Calculations on Mg6SnBi2 in #71 with r2SCAN+rVV10 yield an average QTAIM charge of Mg of 1.38 e, an average QTAIM charge of Sn of -3.09 e and an average QTAIM charge of Bi of -2.61 e.
With r2SCAN, we obtain for Pt8Zn2Sb in C2/m a Pt 5d projected DOS at the Fermi level (states/eV per Pt atom) of 0.71, a Zn 3d projected DOS at the Fermi level (states/eV per Zn atom) of 0.013, a Sb 5s projected DOS at the Fermi level (states/eV per Sb atom) of 0.12 and a Sb 5p projected DOS at the Fermi level (states/eV per Sb atom) of 0.30.